{"compound": "Nb7TaLi8O24", "space_group": "R3, no. 146", "method": "DFT (r2SCAN)", "sum of the 0 K compliance matrix elements S11 and S12 [1/TPa]": 4.52, "elastic compliance constant s13 at T = 0 K [1/TPa]": -1.25, "elastic compliance constant s33 at T = 0 K [1/TPa]": 4.88}